| compound | space group | functional | remark | result |
|---|---|---|---|---|
| LaCrO3 | Pm-3m | r2SCAN | not the ground state | unit cell volume (Z = 1) 58.60 Å³; volume per atom 11.72 Å³ |
| Au₅Ag₅Pt₂ | C2/m | r2SCAN | - | unit cell volume (Z = 2) 407.0 Å³; volume per atom 16.96 Å³ |
| Ir₃Co₂Ti₃ | P-62m | r2SCAN | - | unit cell volume (8 atoms) 109.3 Å³ |
| HfMnF₆ | R-3 | MACE-MPA-0 (machine-learned potential) | doubtful | unit cell volume (hexagonal axes) 428.8 Å³; number of atoms in the cell 24 |
| SnSi₃C₂Ge₂ | Pmm2 | PBE | - | unit cell volume 134.9 Å³; number of formula units Z 1 |
| Ga3AlN4 | Cm | SevenNet-l3i5 (machine-learned potential) | - | unit cell volume 183.2 Å³; number of formula units Z 2 |
| C40 VSi2 | P6422 | MACE-MPA-0 (machine-learned potential) | - | unit cell volume 113.6 Å³; number of formula units Z 3 |
| Cd₇S₆Se | R3m | Stillinger-Weber (force field) | - | unit cell volume (hexagonal axes) 1060 Å³; number of atoms in the cell 42 |
| IrCoRuSi₆ | P3m1 | PBEsol | - | unit cell volume (9 atoms) 127.3 Å³ |
| AlGa2PAs2 | Imm2 | r2SCAN | - | unit cell volume (12 atoms) 263.2 Å³ |
| Sr5Mg | P4/mmm | PBEsol | - | unit cell volume 279.2 Å³; number of formula units Z 1 |
| LaKSiSe₂S₂ | P2₁ | MACE-MPA-0 (machine-learned potential) | - | unit cell volume 405.2 Å³; number of atoms in the cell 14 |
| Ti3CuAl2 | P2/m | EAM (force field) | - | unit cell volume (12 atoms) 197.6 Å³ |
| MoW₅ | C2/m | r2SCAN | - | unit cell volume (Z = 2) 190.4 Å³ |
| ordered Rb₁.₅KLi₀.₅Bi | R-3m | r2SCAN | - | unit cell volume (hexagonal axes) 1004 Å³; number of atoms in the cell 24 |
| TmAu3 | Pmmn | MS2 | - | unit cell volume 148.2 Å³; number of atoms in the cell 8 |
| Pt₆HfSc₅ | Immm | r2SCAN | - | unit cell volume 429.4 Å³; number of formula units Z 2 |
| γ-InSe | R3m | r2SCAN+D3(BJ) | - | unit cell volume (hexagonal axes, 12 atoms) 354.8 Å³; volume per atom 29.57 Å³ |
| Y2Hf2O7 | C2/m | PBEsol | - | unit cell volume 349.8 Å³; number of formula units Z 2 |
| ScNi₂Ge₂ | I4/mmm | PBEsol | - | unit cell volume (10 atoms) 146.4 Å³ |
| Mg₃HgS₂Se₂ | P3m1 | PBE | - | unit cell volume 207.5 Å³; number of formula units Z 1 |
| NbMoWTiO8 | Pm | PBEsol | - | unit cell volume (Z = 1) 132.2 Å³ |
| CuAgSe | Cmcm | r2SCAN | - | unit cell volume (Z = 4) 240.6 Å³; volume per atom 20.05 Å³ |
| LaLi2Au3 | P4/mmm | MS-B86bl | - | unit cell volume (6 atoms) 112.6 Å³ |
| Cr₂BaTlRbO₈ | R3m | r2SCAN+rVV10 | - | unit cell volume (hexagonal axes, Z = 3) 624.8 Å³; volume per atom 16.02 Å³ |
| ZnBeGe₂P₂As₂ | P1 | HSE06 | - | unit cell volume (Z = 1) 159.3 Å³ |
| C₁₄H₁₃NO₃S | P-1 | r2SCAN+rVV10 | - | unit cell volume 605.4 Å³; number of atoms in the cell 64 |
| ZrPbO₂Se | P4/mmm | PBEsol | - | unit cell volume (5 atoms) 92.89 Å³ |
| ordered Si₀.₅Ge₀.₅ | P2₁/m | HSE06 | - | unit cell volume (12 atoms) 257.0 Å³ |
| C₆H₆GaIO₂ | P-1 | r2SCAN+D3(BJ) | - | unit cell volume (32 atoms) 397.0 Å³ |
| Co₃Fe₅V₈Ta₈ | P422 | HSE12 | - | unit cell volume (24 atoms) 334.2 Å³ |
| TlPd₈ | I4/mmm | r2SCAN | - | unit cell volume 281.9 Å³; number of formula units Z 2 |